1. Zn3Ir2Mg2 (C2/m): r2SCAN colour CIELAB (L*) 82, colour CIELAB (a*) 2, colour CIELAB (b*) 5, colour CIELAB (C*) 6
2. Zr3Hg (Pm-3n): r2SCAN colour CIELAB (L*) 84, colour CIELAB (a*) 3, colour CIELAB (b*) 2, colour CIELAB (C*) 4
3. Ga2IrSc (Cmcm): r2SCAN colour CIELAB (L*) 77, colour CIELAB (a*) 6, colour CIELAB (b*) 5, colour CIELAB (C*) 8
4. Tl3Dy5 (I4/mcm): r2SCAN colour CIELAB (L*) 71, colour CIELAB (a*) 10, colour CIELAB (b*) 12, colour CIELAB (C*) 15